Calculated properties

## BaUPO₂ (Cmcm, no. 63)
r²SCAN results
O-site Vzz: 0.29 ×10²¹ V/m²
quadrupole asymmetry parameter for oxygen: 0.92
O quadrupolar coupling constant CQ (absolute value): 0.179 MHz
highest-frequency O NQR line: 0.048 MHz

## CsKPdH₂ (I4mm, no. 107)
r²SCAN results
Cs-site Vzz: 7.58 ×10²¹ V/m²
quadrupole asymmetry parameter for cesium: 0.00
Cs quadrupolar coupling constant CQ (absolute value): 0.629 MHz
highest-frequency Cs NQR line: 0.135 MHz
K-site Vzz: 3.08 ×10²¹ V/m²
quadrupole asymmetry parameter for potassium: 0.00

## La₂EuRhPt₂Pb₃ (Amm2, no. 38)
r²SCAN results
La-site Vzz: -3.06 ×10²¹ V/m²
quadrupole asymmetry parameter for lanthanum: 0.33
La quadrupolar coupling constant CQ (absolute value): 15.3 MHz
highest-frequency La NQR line: 3.23 MHz
Eu-site Vzz: 2.97 ×10²¹ V/m²

## Ta2MnRh (P4/mmm)
r²SCAN results
Ta-site Vzz: 3.10 ×10²¹ V/m²
quadrupole asymmetry parameter for tantalum: 0.00
Ta quadrupolar coupling constant CQ (absolute value): 238 MHz
highest-frequency Ta NQR line: 50.9 MHz
Mn-site Vzz: -1.77 ×10²¹ V/m²
quadrupole asymmetry parameter for manganese: 0.00

## FeTi₃(PO₄)₆ (R3, no. 146)
r2SCAN+U results
Fe-site Vzz: 1.01 ×10²¹ V/m²
quadrupole asymmetry parameter for iron: 0.00

## Mg₂In₅Ga (Cmcm, no. 63)
r²SCAN results
Mg-site Vzz: 0.61 ×10²¹ V/m²
quadrupole asymmetry parameter for magnesium: 0.58
Mg quadrupolar coupling constant CQ (absolute value): 2.95 MHz
highest-frequency Mg NQR line: 0.837 MHz
Ga-site Vzz: 4.70 ×10²¹ V/m²
quadrupole asymmetry parameter for gallium: 0.58

## Ba₅Ga₆H₂ (P-3c1, no. 165)
r²SCAN results
Ga-site Vzz: -4.51 ×10²¹ V/m²
quadrupole asymmetry parameter for gallium: 0.21
Ga quadrupolar coupling constant CQ (absolute value): 18.6 MHz
highest-frequency Ga NQR line: 9.38 MHz
H-site Vzz: -0.053 ×10²¹ V/m²
quadrupole asymmetry parameter for hydrogen: 0.00

## beta-Ti3Au (Pm-3n)
r²SCAN results
Ti-site Vzz: 3.17 ×10²¹ V/m²
quadrupole asymmetry parameter for titanium: 0.04
Ti quadrupolar coupling constant CQ (absolute value): 18.9 MHz
highest-frequency Ti NQR line: 4.06 MHz